First-principles data

formula; symmetry; functional; result
A15 Ti3Hg; -; HISS; "conventional cell volume 137.0 Å³; number of formula units Z 2; volume per atom 17.13 Å³"
Fe2PdCo3Ni3; P31m; PET-OMat-S (machine-learned potential); "unit cell volume 100.9 Å³; number of atoms in the cell 9"
ScTaC; R-3m; r²SCAN; volume of the conventional unit cell (hexagonal axes, Z = 6) 274.7 Å³
AlGa3P3Sb; P3m1; GGA-PBEsol; "volume of the conventional unit cell 177.0 Å³; number of formula units Z 1"
Al4Si2SeS; P1; HSE06; "unit cell volume 361.0 Å³; number of formula units Z 2"
In3GaAsPSb2; Cm; GGA-PBEsol; "volume of the unit cell (16 atoms) 464.4 Å³; volume per atom 29.02 Å³"
In3N2As; P63mc; r²SCAN; unit cell volume (Z = 2) 231.2 Å³
CoNbF6; I4/mmm; r2SCAN+U; "unit cell volume 431.4 Å³; number of formula units Z 4"
Lu2HfO4I2; I4/mmm; r2SCAN+D4; "volume of the conventional unit cell 331.7 Å³; number of atoms in the cell 18"
B2 ruthenium aluminide; -; PET-MAD-S 1.6 (machine-learned potential); "unit cell volume 26.48 Å³; number of formula units Z 1"
BiPd2Te3; P3m1; r2SCAN+rVV10; volume of the unit cell (Z = 1) 149.3 Å³
PtAlO4; Pmmm; TPSS; "cell volume V 122.7 Å³; number of formula units Z 2"
Sr15ZnGe16O48; Cm; r2SCANh; unit cell volume (160 atoms) 1736 Å³
δ′-niobium nitride; -; r²SCAN; unit cell volume (4 atoms) 43.36 Å³
Sb2PS2; C2/m; r2SCAN+D3(BJ); "unit cell volume 469.2 Å³; number of formula units Z 4; volume per atom 23.46 Å³"
Al3Ni2; Immm; PET-OMat-S (machine-learned potential); "conventional cell volume 134.1 Å³; number of formula units Z 2"
Cs2HgPdF6; I4/mmm; r²SCAN; "unit-cell volume (Z = 2) 387.0 Å³; volume per atom 19.35 Å³"
MgB2C2; I4/mcm; r²SCAN; volume of the unit cell (Z = 4) 182.2 Å³
Rb2In2As2O; C2/m; GGA-PBEsol; "cell volume 379.6 Å³; number of atoms in the cell 14"
LaRu2Ge2; I4/mmm; r2SCAN+rVV10; "unit-cell volume 186.0 Å³; number of formula units Z 2; volume per atom 18.60 Å³"
Ca2Ir3PdSi4; P-4m2; r²SCAN; volume of the conventional unit cell (Z = 1) 168.6 Å³
tricalcium aluminate (Ca3Al2O6); I4/mmm; rigid-ion Morse (force field); volume of the conventional unit cell (Z = 2) 252.4 Å³
MgCdSeTe; Cc; GGA-PBEsol; "unit cell volume 483.8 Å³; number of formula units Z 4"
YNiSb; P6_3/mmc; GGA-PBEsol; unit cell volume (6 atoms) 122.2 Å³